Q: What does r2SCAN give for GaZr2(PO4)3 [R-3c, no. 167]?
A: The gallium 4s occupation number per atom is 2.0, the barycentre of the filled part of the Ga 4s band referenced to the valence band edge Ev is -1.45 eV, the gallium 4p occupation number per atom is 0.4, the barycentre of the filled part of the Ga 4p band referenced to the valence band edge Ev is -3.11 eV, the zirconium 4d occupation number per atom is 1.7 and the barycentre of the filled part of the Zr 4d band referenced to the valence band edge Ev is -4.20 eV.